Q: What does r2SCAN with HSE06 band edges give for Mg at the Cu position in Cu1 Pd1 S3 Sb1 (P212121) (in the growth that favours it most) (remark: further charges may be stable)?
A: The E_form at the VBM (q = +1) is -0.08 eV and the E_form at the VBM (q = 0) is 1.25 eV.

Q: What does r²SCAN give for Au2 Ga3 Ti3 (Immm)?
A: The N(EF) including spin-orbit coupling is 0.59 per eV per atom.

Q: What does r2SCAN+U give for In1 Mo1 O4 Zn1 (Imma)?
A: The rigidity modulus is 43 GPa and the elastic modulus is 119 GPa.

Task: estimate the HISS result for Cu1 Ni1 S3 Sb1(0 1 0) surface (P212121) (11.1 Å film).
Answer: calculated band gap 1.49 eV

Task: estimate the r²SCAN result for In1 Y1 Zr2 (P4/mmm).
Answer: ρλ product along the least favorable axis 21.0 ×10⁻¹⁶ Ω m²

Task: estimate the r²SCAN result for Al4 Ge2 Pt1 Sc1 (R-3m).
Answer: reflectance (λ = 450 nm) 53 %, reflectance (λ = 550 nm) 56 %, reflectance (λ = 633 nm) 53 % and reflectance (λ = 650 nm) 52 %

Q: What does r2SCAN+D3(BJ) give for Ba1 Bi1 I1 O2 (I4mm)?
A: The minimum optical phonon frequency ω_min at the Γ point (imaginary modes negative) is 57.02 cm^-1, the average electronic part of the relative permittivity is 5.177, the static refractive index n(0) averaged over directions is 2.275 and the birefringence (ne − no) is -0.234.

Task: estimate the r2SCAN+SOC result for Al1 B2 In1 Sb4 (Pmm2).
Answer: mean density of states in a window of roughly ±0.4 eV centred on EF 0.074 states/eV per atom